With r²SCAN, we obtain for Zn3MnS4 (P3m1) an average vibrational frequency of the zinc atoms of 148 cm^-1, an average vibrational frequency of the manganese atoms of 168 cm^-1 and an average vibrational frequency of the sulfur atoms of 267 cm^-1.

With r²SCAN, we obtain for rhombohedral AlGaP2 (#160) an average vibrational frequency of the gallium atoms of 178 cm^-1, an average vibrational frequency of the aluminum atoms of 315 cm^-1 and an average vibrational frequency of the phosphorus atoms of 313 cm^-1.

With r²SCAN, we obtain for cubic strontium disilicide an average vibrational frequency of the strontium atoms of 103 cm^-1 and an average vibrational frequency of the silicon atoms of 264 cm^-1.

Calculations on Co(VO)2(PO4)2 (P21/c) with r2SCAN+U yield an average vibrational frequency of the cobalt atoms of 208 cm^-1, an average vibrational frequency of the vanadium atoms of 344 cm^-1, an average vibrational frequency of the phosphorus atoms of 643 cm^-1 and an average vibrational frequency of the oxygen atoms of 506 cm^-1.

Calculations on cubic cobalt diselenide with r²SCAN yield an average vibrational frequency of the cobalt atoms of 195 cm^-1 and an average vibrational frequency of the selenium atoms of 168 cm^-1.

With r²SCAN, we obtain for Fe2W Laves phase an average vibrational frequency of the tungsten atoms of 117 cm^-1 and an average vibrational frequency of the iron atoms of 252 cm^-1.

Calculations on tetragonal Sc2Pr2BaO7 (#136) with r²SCAN yield an average vibrational frequency of the barium atoms of 100 cm^-1, an average vibrational frequency of the praseodymium atoms of 142 cm^-1, an average vibrational frequency of the scandium atoms of 305 cm^-1 and an average vibrational frequency of the oxygen atoms of 371 cm^-1.

Calculations on Ti2Sn (P63/mmc) with r²SCAN yield an average vibrational frequency of the titanium atoms of 207 cm^-1 and an average vibrational frequency of the tin atoms of 142 cm^-1.